First-principles data

Task: estimate the DFT (r2SCAN) result for platinum substitution for cobalt at the seven-fold CoSi2(001)/Si(001) interface (0.84×10¹⁴ atoms/cm²) (remark: an idealized interface; this method failed its lab check).
Answer: shift of the electron barrier (doped less clean) -0.03 eV